Computed values

WAg (Pmma); r2SCAN; cell volume 65.53 Å³; number of formula units Z 2
Ti4Al3 (No. 139); r2SCAN+rVV10; cell volume (14 atoms) 227.8 Å³
Mn2Co3Sn (No. 164); MACE-MPA-0 (machine-learned potential); cell volume 77.59 Å³; number of formula units Z 1; volume per atom 12.93 Å³
C5H4OS2 (No. 4); r2SCAN+D4; cell volume 303.1 Å³; number of atoms in the cell 24; volume per atom 12.63 Å³
bcc Fe; r2SCAN; cell volume 23.66 Å³; number of atoms in the cell 2; volume per atom 11.83 Å³
CoB (Pnma); CHGNet 0.3.0 (machine-learned potential); cell volume 62.05 Å³; number of atoms in the cell 8; volume per atom 7.756 Å³
AlGaCO (No. 160); PBEsol; cell volume (hexagonal axes) 143.3 Å³; number of atoms in the cell 12
TaW7 (C2/m); PBEsol; cell volume (Z = 2) 254.3 Å³
TiO2(B) (No. 12); PET-OMat-S (machine-learned potential); cell volume (Z = 8) 293.5 Å³
Ho5Co2Bi (No. 140); r2SCAN; cell volume 776.6 Å³; number of formula units Z 4
Sc2AsTe (R-3m); r2SCAN; cell volume (hexagonal axes, Z = 3) 275.6 Å³
2H delafossite AgInO2; PBEsol; cell volume (Z = 2) 117.3 Å³
Sc2InGaO6 (No. 187); SevenNet-l3i5 (machine-learned potential); cell volume (10 atoms) 123.8 Å³
PtNi3Ge4 (No. 26); WC; cell volume (16 atoms) 225.8 Å³
Fr4Br3I (No. 65); r2SCAN; cell volume 875.5 Å³; number of formula units Z 2; volume per atom 54.72 Å³
Rb2TaSBr5 (I4mm); rev-vdW-DF2; cell volume (Z = 2) 570.4 Å³; volume per atom 31.69 Å³